{"formula": "double perovskite barium magnesium tungstate", "sg": "Fm-3m", "xc": "rVV10", "unit-cell volume [Å³]": 548.8, "number of formula units Z": 4}
{"formula": "Ga2SeS", "sg": "P-6m2", "xc": "rev-vdW-DF2", "unit cell volume [Å³]": 187.0, "number of formula units Z": 2}
{"formula": "Y3As2Bi", "sg": "P-3m1", "xc": "PET-OMat-S (machine-learned potential)", "unit cell volume (Z = 2) [Å³]": 322.8}
{"formula": "palladium(II) bromide", "sg": "C2/c", "xc": "rev-vdW-DF2", "unit cell volume [Å³]": 327.5, "number of atoms in the cell": 12}